PET-OMAD-S (machine-learned potential) run on Al3As2P (space group No. 8) finished: cell volume V (24 atoms) = 528.8 Å³, volume per atom = 22.03 Å³
r2SCAN+rVV10 run on LiSrVS4 (space group I-4) finished: cell volume V = 323.8 Å³, number of atoms in the cell = 14, volume per atom = 23.13 Å³
MS1 run on tetragonal Cl3CsSr finished: cell volume V (Z = 2) = 366.3 Å³
SevenNet-l3i5 (machine-learned potential) run on TaTiSi3C5 (space group Cm) finished: cell volume V (Z = 2) = 232.4 Å³
vdW-DF-cx run on Se4Sn2Sr (space group No. 43) (remark: it relaxed far from the starting structure) finished: cell volume V (Z = 32) = 6500 Å³
MS2 run on cubic AlLaO3 finished: cell volume V = 53.74 Å³, number of atoms in the cell = 5
r2SCAN run on CeGd3O6 (space group No. 206) finished: cell volume V = 1294 Å³, number of formula units Z = 8, volume per atom = 16.17 Å³
r2SCAN run on BO4ScSr (space group No. 62) finished: cell volume V = 350.6 Å³, number of formula units Z = 4, volume per atom = 12.52 Å³
r2SCAN+rVV10 run on AlNi5Se2 (space group No. 139) finished: cell volume V = 229.2 Å³, number of atoms in the cell = 16
r2SCAN run on N7W3Zr4 (space group No. 12) finished: cell volume V = 318.3 Å³, number of atoms in the cell = 28, volume per atom = 11.37 Å³
PBEsol run on RuTa2 (space group No. 69) finished: cell volume V (Z = 4) = 194.5 Å³
r2SCAN run on AgAlBaF6 (space group No. 149) finished: cell volume V = 146.2 Å³, number of formula units Z = 1, volume per atom = 16.24 Å³
r2SCAN+rVV10 run on Ti2Sn3S4Se6 (space group P3m1) finished: cell volume V (15 atoms) = 352.5 Å³
r2SCAN run on GdRu2Sb (space group No. 225) finished: cell volume V (16 atoms) = 285.0 Å³
PBE run on ZrSi4C5 (space group R3m) finished: cell volume V (hexagonal axes) = 348.4 Å³, number of atoms in the cell = 30, volume per atom = 11.61 Å³
r2SCAN run on InOTi3 (space group No. 63) finished: cell volume V = 297.4 Å³, number of formula units Z = 4
r2SCAN run on AlAsIn3P3 (space group No. 156) finished: cell volume V = 199.9 Å³, number of formula units Z = 1, volume per atom = 24.98 Å³
RPBE run on Cr3MoO12 (space group No. 107) (remark: doubtful: it relaxed to a cell whose proportions differ from the given one's by over 8%) finished: cell volume V (Z = 2) = 528.4 Å³, volume per atom = 16.51 Å³
r2SCAN run on Ge2Re (space group No. 12) finished: cell volume V = 193.1 Å³, number of atoms in the cell = 12
r2SCAN run on Al2LiN6TaW2 (space group No. 63) finished: cell volume V = 439.2 Å³, number of formula units Z = 4, volume per atom = 9.150 Å³
r2SCAN run on Mg2PtSi (space group No. 194) finished: cell volume V (8 atoms) = 135.0 Å³, volume per atom = 16.87 Å³
SOGGA run on Ti3As (space group Pm-3n) finished: cell volume V (8 atoms) = 121.0 Å³
vdW-DF run on Hg2SSe (space group P3m1) finished: cell volume V = 122.3 Å³, number of formula units Z = 1, volume per atom = 30.57 Å³
rigid-ion Morse (force field) run on O3Sc2 (space group No. 148) finished: cell volume V (hexagonal axes) = 371.1 Å³, number of atoms in the cell = 30
r2SCAN+rVV10 run on As2Pt2Sr (space group No. 129) finished: cell volume V = 197.7 Å³, number of formula units Z = 2
r2SCAN+rVV10 run on Ba2La6O11 (space group No. 166) finished: cell volume V (hexagonal axes) = 984.4 Å³, number of formula units Z = 3
r2SCAN+D3 run on K2Cd(CN)4 (space group Fd-3m) finished: cell volume V = 2094 Å³, number of formula units Z = 8
r2SCAN run on GaGe3Sb3TeTi4 (space group No. 6) finished: cell volume V (12 atoms) = 229.8 Å³
rev-vdW-DF2 run on ordered Hf0.75Ti0.25S2 (space group No. 164) finished: cell volume V = 249.3 Å³, number of atoms in the cell = 12
r2SCAN+rVV10 run on Au4KRb (space group No. 63) finished: cell volume V = 674.2 Å³, number of formula units Z = 4
r2SCAN run on Mg2NiSc2 (space group No. 139) finished: cell volume V (10 atoms) = 200.3 Å³
HSE06 run on Cl3GeRb (space group No. 38) finished: cell volume V = 599.0 Å³, number of formula units Z = 4